DFT results

YNi2CuGa4 (space group R-3m), (11-20) surface, 10.1 Å film | r²SCAN | calculated band-gap energy: 0.00 eV
PtSO4 (space group I-4) | HSE06 | calculated band-gap energy: 3.47 eV
Li4Ni3Fe(PO4)4 (space group Pm) | HSE06 | calculated band-gap energy: 3.25 eV
dolomite-type BaB2SnO6 | GGA-PBEsol | calculated band-gap energy: 3.82 eV
HfNb2MoC4 (space group C2/m), (010) surface, 6.3 Å film | HSE12s | calculated band-gap energy: 0.00 eV
Sc4In2YN7 (space group R3m) | HISS | calculated band-gap energy: 2.31 eV
Cu2PbGeS2Se2 (space group C2), on the lattice of Cu2CdGeS2Se2 | r²SCAN | calculated band-gap energy: 0.89 eV
Al1.5Co0.5O3 (space group R-3c), random mixed crystal | HSE06 | calculated band-gap energy: 4.27 eV
Co2BiSbO6 (space group R-3), no spin | HSE06 | calculated band-gap energy: 0.00 eV
ordered Mg0.5Zn0.5S (space group Pna21) | DD-r2SCANH with spin-orbit coupling | calculated band-gap energy: 4.93 eV
CaCo3V4O12 (space group P1) | r2SCAN+U | calculated band-gap energy: 0.81 eV
In2Ga2SSe3 (space group R3m) | HSE06+D3(BJ) | calculated band-gap energy: 1.32 eV
LuIrAl (space group P-62m), -1.2% biaxial strain parallel to (0001) | r²SCAN | calculated band-gap energy: 0.00 eV
MnCuCo4Sn2 (space group P4/mmm), +1.5% biaxial strain in the (001) plane, other dimensions held | HISS (remark: doubtful: it relaxed to a cell whose proportions differ from the given one's by over 8%) | calculated band-gap energy: 0.00 eV
ReTeSe (space group P-1) | HSE06 | calculated band-gap energy: 1.18 eV
RaLaBr4 (space group C2/c) | r2SCAN+rVV10 | calculated band-gap energy: 0.00 eV
YZr3C2S2 (space group P3m1), (11-20) surface, 5.2 Å film | HSE06 | calculated band-gap energy: 0.00 eV
ordered In0.75Ga0.25Se (space group R3m), -1% biaxial strain parallel to (0001) | HSE06+D3 | calculated band-gap energy: 1.53 eV
ordered GaP0.2Sb0.8 (space group I-4) | LDA | calculated band-gap energy: 0.41 eV
SbSe2 (space group P-3m1) | HISS | calculated band-gap energy: 0.00 eV
FeAlO3 (space group C2/m) | r2SCAN+U | calculated band-gap energy: 2.15 eV
C6O3N6 (space group P63/m) | HSE06 | calculated band-gap energy: 3.55 eV
Ag2RuO4 (space group C2/m) | r²SCAN | calculated band-gap energy: 0.00 eV
Sc3Ru3GeSi2 (space group P-62m) | r²SCAN | calculated band-gap energy: 0.00 eV